DFT results

At the PBE+D3(BJ) level, an ultrathin sheet of CrGe₂Te₆W (space group R3) (2-layer slab) shows a cleaving energy of 0.53 J/m2.
According to PET-MAD-S 1.6+D3(BJ) (machine-learned potential), an ultrathin sheet of GaIn₃Te₄ (space group Pm) (number of layers: 1) has a cleaving energy of 0.28 J/m2.
According to r²SCAN+D3(BJ), an ultrathin sheet of 4H-S₂Sn (4-layer slab) has a cleaving energy of 0.30 J/m2.
At the PBE+D3(BJ) level, an ultrathin sheet of NbS₄Ta (space group P2/m) (2-layer slab) shows a cleaving energy of 0.61 J/m2.
According to PET-OMat-S+D3(BJ) (machine-learned potential), an ultrathin sheet of HfSSe (space group P3m1) (2-layer slab) has a cleaving energy of 0.42 J/m2.
At the PET-OMat-S+D3(BJ) (machine-learned potential) level, an ultrathin sheet of MoS₄W (space group Pmmn) (3-layer slab) shows a cleaving energy of 0.53 J/m2.
At the PBE+D3(BJ) level, an ultrathin sheet of 1T-Se₂Sn (space group P-3m1) (4-layer slab) shows a cleaving energy of 0.37 J/m2.
At the PBE+D3(BJ) level, an ultrathin sheet of HfSe₂Te₂Zr (space group C2/m) (2-layer slab) shows a cleaving energy of 0.48 J/m2.
According to r²SCAN+rVV10, an ultrathin sheet of Bi₂GeTe₄ (space group R3m) (number of layers: 1) has a cleaving energy of 0.32 J/m2.
According to r²SCAN+D3(BJ), a sheet of HfTiS4 (space group C2/c) (1 layer) has a cleaving energy of 0.37 J/m2.
At the PBE+D3(BJ) level, an ultrathin sheet of In₂SeTe (space group R3m) (number of layers: 1) shows a cleaving energy of 0.31 J/m2.
According to optB88-vdW, an ultrathin sheet of Hf₂Se₆Ti (space group C2/m) (2-layer slab) has a cleaving energy of 0.40 J/m2.